- AsBiCa₄N [#107]: r2SCAN+rVV10 position of the reflectivity dip 700 nm, R_min at the reflectivity dip 3 %
- Rb₃S₈UY₃ [#166]: r2SCAN+rVV10 E_hull 8 meV/atom, crystal binding energy relative to isolated atoms 5.17 eV per atom, density ρ 3.91 g/cm³
- Mn₆Po₄Si [#139]: HSE06 hybrid DFT calculated direct band gap 1.06 eV
- ordered CdSn₀.₅Ge₀.₅As₂ [#82]: DFT-LDA (remark: without LO-TO splitting) highest-frequency Γ mode without LO–TO splitting 254 cm-1